Formula & Space group & Method & Result \\
\hline
Sr4Nb2O9 & P63/m & DFT-HSE06 & unit cell volume 469.2 Å³; number of formula units Z 2 \\
CdCu$_{2}$SiSTe$_{3}$ & Cm & DFT-r2SCAN & unit cell volume 408.6 Å³; number of formula units Z 2; volume per atom 25.54 Å³ \\